Calculated properties

With r²SCAN, we obtain for BaCu2Zn in #166 an incompressibility of 52 GPa.

Experimentally, Li8O6Pu (R-3) has a density of 4.42 g/cm³ (hexagonal). Calculations on Li8O6Pu in #148 with r²SCAN yield a distance to the convex hull of 16 meV/atom, a cohesive energy of the solid of 4.48 eV atom⁻¹, a crystal density of 4.59 g cm⁻³ and a SOC-corrected formation energy of -2.298 eV atom⁻¹.

Measurements on PtSb2 (Pa-3) find a C11 of 260 GPa (pyrite, single crystal, 298 K, ultrasonic pulse-echo) and a C12 of 68 GPa (pyrite, single crystal, 298 K, ultrasonic pulse-echo). Calculations on geversite (platinum diantimonide) with BLYP yield an isotropic shear modulus of 45.4 GPa, an E_iso of 115 GPa, an aggregate Poisson's ratio of 0.264, a C11 of 168 GPa, a C12 of 37.5 GPa and a C13 of 37.5 GPa.

With r²SCAN, we obtain for Cu7Hg3 in #12 (-1.5% [001] uniaxial strain) a DOS near E_F (about ±0.2 eV) of 0.262 states/eV per atom and a uniaxial stress (tension positive) of -2.114 GPa.

Calculations on GdFeO3-type lanthanum titanium trioxide with MS-PBEl yield a DOS near E_F (about ±0.4 eV) of 0.472 states/eV per atom.

With r²SCAN+rVV10, we obtain for TiSi2(010) (Fddd) grown on SiO2(101) (P41212) a d_min (film–substrate) of 1.78 angstrom and an interface dipole (ID) of -1.76 eV.

Calculations on electron carriers in rubidium calcium bromide (RbCaBr3) in #62 with r²SCAN with spin–orbit coupling yield a Seebeck coefficient at 900 K and a carrier concentration of 1e+18 cm⁻³ of -615 uV/K, a Seebeck coefficient at 900 K and a carrier concentration of 1e+19 cm⁻³ of -421 uV/K, a Seebeck coefficient at 900 K and a carrier concentration of 1e+20 cm⁻³ of -253 uV/K and a Seebeck coefficient at 900 K and a carrier concentration of 1e+21 cm⁻³ of -132 uV/K.

With r²SCAN+rVV10, we obtain for amorphous Hf0.37Ta0.31Al0.25Zr0.07O2.03 (remark: a learned potential made the glass; this method failed its lab check; its conductivities tend to be low) a harmonic (Allen-Feldman) thermal conductivity at 600 K of 0.929 W/m·K.

Calculations on ordered W0.5Mo0.5Rh in #47 with GGA-PBEsol yield a lowest Γ-point phonon frequency excluding acoustic modes (imaginary reported as negative) of 112.1 cm⁻¹, an electron-phonon coupling constant λ of 0.341 and an electron MFP at 300 K of 12.72 nm.

Calculations on Hf2ZrRh in P4/mmm with r²SCAN yield an atomic volume of 20 A^3/atom.

With HSE12, we obtain for the Ba2MnO6Po(110) surface in #225 (film thickness 5.8 Å) (remark: not the ground state) a CBM depth below vacuum of 2.8 eV.

Calculations on PbCd3S4 in Pm with GGA-PBEsol (remark: without LO-TO splitting) yield a highest optical phonon frequency at Γ of 298 cm⁻¹.